| Compound | Space group | System | Theory | Result |
|---|---|---|---|---|
| rhombohedral NaBi2SbO6 | R3 | - | r2SCAN | quadrupole coupling size (Sb) 25.4 MHz; highest NQR line (Sb) 7.61 MHz |
| tetragonal Sr2PtGa10 | I4/mmm | - | r2SCAN | colour CIELAB (L*) 80; colour CIELAB (a*) 0.00; colour CIELAB (b*) -2; colour CIELAB (C*) 2 |
| rhombohedral Co3MnO8 | R-3m | absolute temperature 300 K | r2SCAN+U+rVV10 | frequency below which heat is carried (50%) 118 cm-1; frequency below which heat is carried (90%) 282 cm-1 |
| orthorhombic Ta5B6(010) on cubic Pd3Sn(100) | - | - | r2SCAN+rVV10 | shortest distance across 1.97 Å |